## Sc3Ga2Ge3 (I4cm)
r2SCAN meta-GGA results
average imaginary part of the interband relative permittivity (800–2500 nm): 44

## SrPdSn2Ge (I4mm)
r2SCAN meta-GGA results
average imaginary part of the interband relative permittivity (800–2500 nm): 35

## La2SbO (P4/nmm)
r²SCAN+rVV10 results
average imaginary part of the interband relative permittivity (800–2500 nm): 4.9

## Zr3Ni2IrAl3 (P-62m)
r2SCAN meta-GGA results
average imaginary part of the interband relative permittivity (800–2500 nm): 31

## Cu9Au2Ge (P4/mmm)
r2SCAN meta-GGA results
average imaginary part of the interband relative permittivity (800–2500 nm): 28

## Dy3Rh3Ga8 (Immm)
r2SCAN meta-GGA results
average imaginary part of the interband relative permittivity (800–2500 nm): 34

## Ag2HfSn (P4/mmm)
r2SCAN meta-GGA results
average imaginary part of the interband relative permittivity (800–2500 nm): 21

## La3Pd7Si4 (C2/m)
r2SCAN meta-GGA results
average imaginary part of the interband relative permittivity (800–2500 nm): 35

## Hf5Bi (Cmmm)
r2SCAN meta-GGA results
average imaginary part of the interband relative permittivity (800–2500 nm): 41

## Sr2PtGe3 (Pmm2)
r2SCAN meta-GGA results
average imaginary part of the interband relative permittivity (800–2500 nm): 18

## Ca2YHfP4 (P2/m)
r2SCAN meta-GGA results
average imaginary part of the interband relative permittivity (800–2500 nm): 12

## Nb3V8Ru (R3m)
r2SCAN meta-GGA results
average imaginary part of the interband relative permittivity (800–2500 nm): 54

## Ti6C5F (C2/m)
r2SCAN meta-GGA results
average imaginary part of the interband relative permittivity (800–2500 nm): 17

## Zr5GeSb2 (I4/mcm)
r2SCAN meta-GGA results
average imaginary part of the interband relative permittivity (800–2500 nm): 36

## CuTi3S6 (R-3)
r2SCAN meta-GGA results
average imaginary part of the interband relative permittivity (800–2500 nm): 10

## Pd5Au6Zn (Immm)
r2SCAN meta-GGA results
average imaginary part of the interband relative permittivity (800–2500 nm): 24